Calculated properties

Fe4 Ni15 Sb1 (P4/mmm, tetragonal) by DFT (r2SCAN) -> energy above hull 19 meV/atom, cohesive energy 4.66 eV/atom, states at Fermi level 0.58 per eV per atom, unenhanced Sommerfeld coefficient 27.4 mJ/(mol K²), density 9.07 g/cm³, formation energy with spin-orbit coupling -0.111 eV/atom
(001)-oriented Co8 Ir1 surface (I4/mmm, tetragonal), thickness t = 5.3 Å by PBEsol+DMFT -> electronic heat capacity coefficient γ 196.29 mJ/(mol K²)
Ag2 Sb1 Y5 (I4/mcm, tetragonal) by DFT (r2SCAN) -> energy above hull 17 meV/atom, cohesive energy 4.12 eV/atom, states at Fermi level 0.85 per eV per atom, unenhanced Sommerfeld coefficient 16.00 mJ/(mol K²), density 6.04 g/cm³, formation energy with spin-orbit coupling -0.514 eV/atom
F12 Hg3 K1 Rb4 (Im-3m, cubic) by DFT (r2SCAN) -> energy above hull 1 meV/atom, cohesive energy 3.04 eV/atom, states at Fermi level 0.29 per eV per atom, unenhanced Sommerfeld coefficient 13.8 mJ/(mol K²), density 5.23 g/cm³, formation energy with spin-orbit coupling -2.251 eV/atom
Cu1 Pt3 Sn1 (C2/c, monoclinic) by DFT (r2SCAN) -> energy above hull 56 meV/atom, cohesive energy 5.14 eV/atom, states at Fermi level 0.39 per eV per atom, unenhanced Sommerfeld coefficient 4.55 mJ/(mol K²), density 16.38 g/cm³, formation energy with spin-orbit coupling -0.266 eV/atom
CdPbTe2 (R-3m) by PET-OMAD-S (machine-learned potential) -> lowest optical phonon at the zone centre (negative if imaginary) 56.63 cm⁻¹, mean linear thermal expansion coefficient at 300 K 19.92 10⁻⁶/K, thermal expansion coefficient across the c axis at 300 K 25.20 10⁻⁶/K, thermal expansion coefficient along the c axis at 300 K 9.378 10⁻⁶/K, mean Grüneisen parameter at 300 K 1.998, heat capacity at constant pressure at 300 K 102.12 J/(mol K)
La2 O9 Si3 (P63/m, hexagonal) by a learned potential, harmonic, at constant volume, without any electrons' part, on a structure that the potential relaxed and DFT didn't -> harmonic heat capacity at 298 K by a learned potential 234 J/(mol K)
Mn3 N4 Ti1 (P4/mmm, tetragonal) by r2SCAN, quasi-harmonic to first order, at constant pressure, with the electrons' part, if any -> heat capacity at constant pressure at 300 K by r2SCAN 166.4 J/(mol K)
HfZrV2S8 (C2/m), sheet, 2 layers by PBEsol+DMFT -> electronic heat capacity coefficient γ 61.10 mJ/(mol K²)
ordered LaGa3.5Al0.5 (P-4m2, tetragonal) by DFT (r2SCAN) -> energy above hull 15 meV/atom, cohesive energy 3.68 eV/atom, states at Fermi level 0.36 per eV per atom, unenhanced Sommerfeld coefficient 4.30 mJ/(mol K²), density 6.45 g/cm³
As1 Be1 P1 Sn1 (Cc, monoclinic) by harmonic phonons in HSE06 (as a correction to r2SCAN's) -> vibrational entropy at 298 K by HSE06 100.8 J/(mol K), harmonic heat capacity at 298 K by HSE06 83.6 J/(mol K), ratio of the lowest phonon gap's upper edge to its lower (1 if there is no gap) by HSE06 1.11, highest phonon at Γ without the LO shift by HSE06 574 cm⁻¹, most imaginary phonon (negative, or 0 if there is none) by HSE06 0 cm⁻¹, lowest optical phonon at Γ (negative if imaginary) by HSE06 94 cm⁻¹
Au2Al in which Ni and Zn respectively replace 2 of 16 Au and 2 of 8 Al atoms by DFT (r2SCAN) -> volume change on forming from the elements -3.58 %, heat of formation -0.296 eV/atom, energy above competing phases 0.025 eV/atom
Ca1 Li2 Te4 U1 (P2/m, monoclinic) by r2SCAN+rVV10 -> energy above hull 44 meV/atom, cohesive energy 3.95 eV/atom, states at Fermi level 0.24 per eV per atom, unenhanced Sommerfeld coefficient 4.48 mJ/(mol K²), density 5.73 g/cm³, formation energy with spin-orbit coupling -1.267 eV/atom
Ga8 In1 (I4/mmm, tetragonal) by DFT (r2SCAN) -> energy above hull 137 meV/atom, cohesive energy 2.65 eV/atom, states at Fermi level 0.33 per eV per atom, unenhanced Sommerfeld coefficient 6.93 mJ/(mol K²), density 6.59 g/cm³
Pt1 Sc1 Si1 (Pnma, orthorhombic) by DFT (r2SCAN) -> isochoric heat capacity (50 K) 18.0 J/(mol K), isochoric heat capacity (100 K) 41.1 J/(mol K), isochoric heat capacity (200 K) 61.5 J/(mol K), isochoric heat capacity (298 K) 68.1 J/(mol K), isochoric heat capacity (600 K) 73.2 J/(mol K), isochoric heat capacity (1000 K) 74.1 J/(mol K)
B7 Fe2 (Pbam, orthorhombic) by DFT (r2SCAN) -> energy above hull 15 meV/atom, cohesive energy 5.96 eV/atom, states at Fermi level 0.17 per eV per atom, unenhanced Sommerfeld coefficient 3.69 mJ/(mol K²), density 4.83 g/cm³
C2 P1 Se1 Ti4 (P-6m2, hexagonal) by PBEsol+DMFT -> electronic heat capacity coefficient γ 8.520 mJ/(mol K²)
SnBr2 (Pnma) by r2SCAN+rVV10 -> isochoric heat capacity (50 K) 45.3 J/(mol K), isochoric heat capacity (100 K) 64.2 J/(mol K), isochoric heat capacity (200 K) 72.0 J/(mol K), isochoric heat capacity (298 K) 73.5 J/(mol K), isochoric heat capacity (600 K) 74.4 J/(mol K), isochoric heat capacity (1000 K) 74.7 J/(mol K) [experiment: heat capacity = 78.97 J/(mol K) (298.15 K)]
Al1 C1 Ce1 O1 (R-3m, rhombohedral) by DFT (r2SCAN) -> energy above hull 73 meV/atom, cohesive energy 6.16 eV/atom, states at Fermi level 0.35 per eV per atom, unenhanced Sommerfeld coefficient 3.28 mJ/(mol K²), density 5.56 g/cm³
Ba1 Cu7 K3 S6 (C2/m, monoclinic) by DFT (r2SCAN) -> isochoric heat capacity (50 K) 148 J/(mol K), isochoric heat capacity (100 K) 280 J/(mol K), isochoric heat capacity (200 K) 372 J/(mol K), isochoric heat capacity (298 K) 398 J/(mol K), isochoric heat capacity (600 K) 416 J/(mol K), isochoric heat capacity (1000 K) 422 J/(mol K)
Ga1 Sr4 Zn1 (P-1, triclinic) by DFT (r2SCAN) -> energy above hull 41 meV/atom, cohesive energy 2.11 eV/atom, states at Fermi level 0.66 per eV per atom, unenhanced Sommerfeld coefficient 9.36 mJ/(mol K²), density 3.47 g/cm³
In3 Ti2 Zr2 (Cmmm, orthorhombic) by DFT (r2SCAN) -> energy above hull 52 meV/atom, cohesive energy 4.29 eV/atom, states at Fermi level 0.50 per eV per atom, unenhanced Sommerfeld coefficient 8.33 mJ/(mol K²), density 7.15 g/cm³
(11-20)-oriented Ni1 P2 Si1 surface (P3m1, trigonal), thickness t = 5.2 Å by PBEsol+DMFT -> electronic heat capacity coefficient γ 4.244 mJ/(mol K²)
Ba1 Mn1 N3 (Cmcm, orthorhombic) by PBEsol+DMFT -> electronic heat capacity coefficient γ 4.625 mJ/(mol K²)
Hf1 Ni2 Si2 (I4/mmm, tetragonal) by DFT (r2SCAN) -> volume at 300 K 13.49 Å³/atom, density at 300 K 8.67 g/cm³, static bulk modulus 189 GPa, bulk modulus at 0 K 185 GPa, bulk modulus at 300 K 182 GPa, heat capacity at constant pressure at 300 K 112.0 J/(mol K)
Ag2 Mg1 Sb1 (P4/mmm, tetragonal) by DFT (r2SCAN) -> energy above hull 104 meV/atom, cohesive energy 2.61 eV/atom, states at Fermi level 0.22 per eV per atom, unenhanced Sommerfeld coefficient 2.04 mJ/(mol K²), density 7.55 g/cm³, formation energy with spin-orbit coupling -0.110 eV/atom
Ba2NiAg3Si2 (P3m1) by PBEsol+DMFT -> electronic heat capacity coefficient γ 9.288 mJ/(mol K²)
LuRhO3 perovskite by r2SCAN, harmonic -> ratio of the lowest phonon gap's upper edge to its lower (1 if there is no gap) by r2SCAN 1.02, zero-point energy by r2SCAN 64.5 meV per atom, vibrational entropy at 298 K by r2SCAN 104.5 J/(mol K)
YMg2Au2 (P21/m) by DFT (r2SCAN) -> energy above hull 57 meV/atom, cohesive energy 3.52 eV/atom, states at Fermi level 0.42 per eV per atom, unenhanced Sommerfeld coefficient 4.95 mJ/(mol K²), density 8.40 g/cm³, formation energy with spin-orbit coupling -0.666 eV/atom
Ag1 Ba1 Ge1 (Pmma, orthorhombic) by DFT (r2SCAN) -> energy above hull 49 meV/atom, cohesive energy 3.39 eV/atom, states at Fermi level 0.30 per eV per atom, unenhanced Sommerfeld coefficient 2.16 mJ/(mol K²), density 6.07 g/cm³
Hf1 N4 Ru2 V1 (R3m, rhombohedral), constrained to the Al2HfVN4 lattice by PBEsol+DMFT -> electronic heat capacity coefficient γ 10.920 mJ/(mol K²)
Ti4MoRu3 (P4/mmm) by DFT (r2SCAN) -> energy above hull 32 meV/atom, cohesive energy 6.05 eV/atom, states at Fermi level 0.57 per eV per atom, unenhanced Sommerfeld coefficient 10.72 mJ/(mol K²), density 8.32 g/cm³